Calculated properties

According to r2SCAN+rVV10, TlOsBr6 [C2/c, no. 15] has a mean electron mass of 3.20 electron masses. At the r2SCAN+rVV10 with HSE06 band edges level, Se on Mo's site in Mo2SeS3 [P3m1] (site 1b at 1/3 2/3 0.49, in the growth that favours it most) shows a formation energy with Fermi level in mid gap of 3.88 eV. At the HISS level, WC-type VC shows a transverse speed of sound in a polycrystal of 5.761 km/s and an elastic Debye temperature of 915.1 K. At the HSE06 with spin–orbit coupling level, conduction electrons in cubic Rb2TiF6 [Fm-3m, no. 225] (remark: The electrons are so heavy that they may hop rather than move in bands, which the calculation assumes) shows a Seebeck coefficient at 300 K (doping 1e+18 per cm³) of -863 μV/K, a Seebeck coefficient at 300 K (doping 1e+19 per cm³) of -664 μV/K, a Seebeck coefficient at 300 K (doping 1e+20 per cm³) of -466 μV/K and a Seebeck coefficient at 300 K (doping 1e+21 per cm³) of -267 μV/K. According to r2SCAN+U, AgMnP2O7 [P2_1/c, no. 14] has an energy above hull of 0.0 meV/atom and a density of 4.26 g/cm³. According to r²SCAN, SrPt3In2 [P6/mmm, no. 191] has a unscreened plasma energy of free electrons of 5.47 eV, a least unscreened plasma energy over polarisations of 3.26 eV, a lowest plasmon of 7.34 eV, a plasmonic quality −ε1/ε2 at 633 nm of 0.69, a sunlight absorbed by an opaque piece of 34 % and a daylight through a 10 nm film of 35 %. According to r2SCAN with HSE06 band edges, interstitial H in delafossite LaCuO2 [R-3m] (in the growth that favours it most) (remark: further charges may be stable) has a formation energy with Fermi level in mid gap of 1.79 eV. At the r2SCAN+U level, SrCaCuO3 [C2/m, no. 12] shows a calculated band gap of 1.76 eV. According to r²SCAN, Ir on α-Ga2O3(11-20) has an interface energy of 2.63 J/m². According to r²SCAN, TlCuPTeSe2 [P21/c] has an energy of formation of -0.24 eV per atom. According to r2SCAN+rVV10, BiCrSe3 [P21/m] has a shear modulus of 18.6 GPa, a Young's modulus of 47.6 GPa, a Poisson ratio of 0.28, a density of 6.61 g/cm³, a hydrostatic bulk modulus of 32.2 GPa and a universal anisotropy index of 2.2. At the r²SCAN level, CaRhZn2 [R3m, no. 160] (on the lattice of CaAgZn2) shows a mean distance to the nearest neighbour of 2.640 Å and a mean distance from the Rh site to its 10 nearest neighbours of 2.851 Å.